At the GAM level, tetragonal KPrTe4 (space group #125) (remark: other calculations of this phase find no net moment) shows a total magnetic moment of 2.22 μB per formula unit. At the r²SCAN+rVV10 level, monoclinic K2Ti3O7 (space group #11) shows a total magnetic moment of 0.00 μB per formula unit. At the r2SCAN level, trigonal Zr2N (space group #162) shows a total magnetic moment of 0.00 μB per formula unit. At the PBE level, tetragonal CdCoO3 (space group #123) (remark: another spin order may be lower) shows a total magnetic moment of 2.33 μB per formula unit. At the r²SCANh level, hexagonal NaCaP (space group #189) shows a total magnetic moment of 0.00 μB per formula unit. At the r2SCAN level, monoclinic Na2ThSnS4 (space group #10) shows a total magnetic moment of 0.00 μB per formula unit. According to r2SCAN, tetragonal BaZnBiAs (space group #139) has a total magnetic moment of 0.00 μB per formula unit. According to PBEsol, Ni2AgCu5 (space group C2/m) has a total magnetic moment of 0.18 μB per formula unit. According to PBEsol, rhombohedral NaTiAlTaO6 (space group #146) (remark: another spin order may be lower) has a total magnetic moment of 1.00 μB per formula unit. According to r2SCAN, cubic K2CrReO6 (space group #225) has a total magnetic moment of 0.00 μB per formula unit. According to PBE+U, monoclinic Li4Mn3CoO8 (space group #3) (remark: another spin order may be lower) has a total magnetic moment of 4.0 μB per formula unit. At the r²SCAN+U level, orthorhombic TiV2O4 (space group #74) shows a total magnetic moment of 3.00 μB per formula unit. At the PBE+U level, orthorhombic Gd3WB7 (space group #63) shows a total magnetic moment of 0.00 μB per formula unit. At the r2SCAN level, orthorhombic CeNiSi2 (space group #63) shows a total magnetic moment of 0.00 μB per formula unit. According to r2SCAN, rhombohedral BiInSe2 (space group #166) has a total magnetic moment of 0.00 μB per formula unit. At the r2SCAN level, triclinic CaCo2Si2O8 (space group #1) (remark: another spin order may be lower) shows a total magnetic moment of 8.00 μB per formula unit. At the GAM level, ScRhNi2 (space group P4/mmm) shows a total magnetic moment of 1.09 μB per formula unit. At the HSE06 level, Sr2Zr7O16 (space group R-3) shows a total magnetic moment of 0.00 μB per formula unit. At the r2SCAN level, orthorhombic Ta2CoAs (space group #38) shows a total magnetic moment of 0.00 μB per formula unit. At the PBEsol level, cubic VMo (space group #221) shows a total magnetic moment of 0.00 μB per formula unit. At the AK13 level, monoclinic MnCrF5 (space group #15) shows a total magnetic moment of 8.00 μB per formula unit. At the r²SCAN+rVV10 level, orthorhombic Mg2AlO2(BO3) (space group #55) shows a total magnetic moment of 0.00 μB per formula unit. According to PBE, tetragonal LiNi2Ga (space group #139) has a total magnetic moment of 0.00 μB per formula unit. According to r2SCAN, Ba5SrO6 (space group C2/m) has a total magnetic moment of 0.00 μB per formula unit.